CsRb₃Gd₄S₈ (cesium rubidium gadolinium sulfide) (R3̄m, no. 166) by HSE06 → volume of the conventional unit cell (hexagonal axes) 1374 Å³, number of formula units Z 3
PbRuO₃ (lead ruthenium oxide) (P2₁/m, no. 11) by r²SCAN+D3(BJ) → unit cell volume (Z = 2) 130.7 Å³
alpha-GeTe (R3m) by PBE → unit cell volume (hexagonal axes) 167.7 Å³, number of formula units Z 3
B1 sodium hydride by r²SCAN+rVV10 → unit cell volume 109.1 Å³, number of atoms in the cell 8, volume per atom 13.64 Å³
Y₂FeS₅ (yttrium iron sulfide) (P2₁/c, no. 14) by r²SCAN+rVV10 → unit cell volume (32 atoms) 673.6 Å³
Ba6P2Br3Cl (C2/m) by r²SCAN+rVV10 → unit cell volume (24 atoms) 842.6 Å³, volume per atom 35.11 Å³
cubic cadmium(II) fluoride by PET-OMat-S+D3(BJ) (machine-learned potential) → volume of the conventional unit cell (12 atoms) 162.2 Å³
triiron silicide (Pm3̄m, no. 221) by PBEsol → volume of the unit cell (4 atoms) 44.30 Å³